DFT results

Crystal	Space group	Method	d ln μ/d ln V of the magnetic moment μ	Bulk modulus [GPa]
Mn2Al3	P-1	r2SCAN	1.14	95.7
cobalt copper antimonide CoCuSb2	P-3m1	r2SCAN	16.9	104
magnesium vanadium boride MgVB4	P6/mmm	r2SCAN	2.60	188
CsV2OS2	P4/mmm	r2SCAN	0.28	50.3
V-Cr-Rh compound VCr2Rh5	I4/mmm	r2SCAN	1.77	215
manganese iridium silicide MnIrSi	Pnma	r2SCAN	0.58	175
Cu2P3O10	P21/m	r2SCAN	0.02	85.7
Ni-Pt-Cu compound Ni2Pt4Cu3	C2/m	r2SCAN	1.00	210